DFT results

According to DFT-r2SCAN, K2Al2O(OH)6 (Aea2, #41) has a single-crystal elastic constant C44 of 14.1 GPa, a single-crystal elastic constant C55 of 11.4 GPa and a single-crystal elastic constant C66 of 8.6 GPa.
At the DFT-r2SCAN level, RbTaSi3O9 (P-6c2, #188) shows a r2SCAN-calculated gap in the absence of spin-orbit effects of 4.84 eV.
At the DFT-r2SCAN level, Ba2AuGa3Al4 (P-4m2, #115) shows a single-crystal elastic constant C11 of 98.5 GPa, a single-crystal elastic constant C12 of 29.8 GPa, a single-crystal elastic constant C13 of 44.9 GPa, a single-crystal elastic constant C33 of 92.7 GPa, a single-crystal elastic constant C44 of 29.0 GPa and a single-crystal elastic constant C66 of 35.3 GPa.
According to r²SCAN+rVV10, BaPtBi (P-6m2, #187) has a modulus of rigidity (G) of 20 GPa and a Young's modulus of 54 GPa.
According to DFT-HSE06, C4H10BClN2O (P-1, #2) has a calculated band gap Eg of 6.86 eV.
According to PET-OMAD-S (machine-learned potential), LaSc2InN4 (I4/mmm, #139) has a frequency of the lowest Γ-point optical mode (negative values denote imaginary frequencies) of -259.3 1/cm.
At the DFT-r2SCAN level, a neutral vacant phosphorus site (VP) in P2Se2O9 (Cc, #9) (4a position, fractional coordinates 0.07, 0.19, 0.58, phosphorus-rich environment) shows an unrelaxed defect formation energy of 15.16 eV and a change in net magnetisation of 1 μB.
According to DFT-r2SCAN, ScMgCu4Al2 (P4/mmm, #123) has a Mg NQCC (absolute value) of 1.11 MHz, a highest ν_NQR(Mg) of 0.333 MHz, an electric field gradient Vzz at Cu of -0.50 ×10²¹ V/m², a copper electric field gradient (EFG) asymmetry parameter of 0.40, a Cu NQCC (absolute value) of 2.67 MHz and a highest ν_NQR(Cu) of 1.37 MHz.
At the Boltzmann equation in PET-MAD, on a structure that the potential relaxed and DFT didn't, with Mg's mass set to 65.4 level, MgGeN2 (P-4m2, #115) (temperature: 300, mass of: Mg, mass: 65.4) shows a wave-like tunneling fraction of κL at 300 K from the Boltzmann transport equation with a machine learning potential and one element's atomic mass altered of 0.00 %, a proportion of heat-carrying phonon scattering due to 4-phonon interactions at 300 K (Peierls-Boltzmann equation, machine-learning force field, one element assigned a different mass) of 2.0 %, a phonon mean free path at 50% cumulative lattice thermal conductivity at 300 K (BTE, machine-learning potential, one element's mass changed) of 163.4 nm, a phonon BTE thermal conductivity in the a direction at 300 K from an ML potential with a modified mass for one atomic species of 97.66 W/m-K, a MLIP-based phonon thermal conductivity in the b direction at 300 K from Boltzmann transport theory with one element's mass artificially altered of 97.66 W/m-K and a c-axis κL at 300 K (MLIP, phonon BTE, one element's mass modified) of 81.35 W/m-K.
At the r²SCAN+rVV10 with HSE06 band edges level, P63mc BeO(11-20) on P213 RuSi(110) shows a valence band lineup (BeO measured from RuSi) of -4.92 eV and a conduction band lineup (BeO measured from RuSi) of 3.98 eV.
At the DFT-r2SCAN level, La9Co2Sn3 (P-3m1, #164) shows a unit-cell edge length a of 7.380 Å, a lattice parameter c of 9.050 Å, a density of 6.707 g/cc and a mean nearest-neighbour (NN) spacing of 2.839 Å.
According to DFT-HSE06, Sr2CaPbTe4 (P2/m) has a calculated direct gap Eg,dir of 2.808 eV.
At the DFT-r2SCAN level, MgMnRu2 (P4/mmm, #123) shows a real permittivity ε′ at 633 nm of -1.9 and an imaginary permittivity ε″ at 633 nm of 32.
At the DFT-HSE06 level, the aluminum-nitrogen pair (AlZn–NO) in InGaZnO4 (P2/m, #10) (ordered alloy phase) shows an Eb (> 0 is attractive) for Fermi level in the middle of the gap of 0.14 eV, an Eb (> 0 is attractive) for Fermi level at the conduction band minimum of 0.77 eV and an Eb (> 0 is attractive) for neutral pair from neutral constituents of 1.63 eV.
At the DFT-HSE06 level, MgWN2 (R3m, #160) shows a calculated minimum direct energy gap of 1.83 eV and a calculated band gap including spin-orbit coupling of 0.86 eV.
According to DFT-r2SCAN, Ru6ZnSi5 (Immm, #71) has a calculated band gap Eg of 0.00 eV.
According to DFT-r2SCAN, NbCrRuZn (F-43m, #216) has a calculated band gap Eg of 0.00 eV.
According to r²SCAN+rVV10, TlTmS2 (R-3m, #166) has an average self-force constant of Tl of 27 N/m, an average self-force constant of Tm of 139 N/m and an average self-force constant of S of 98 N/m.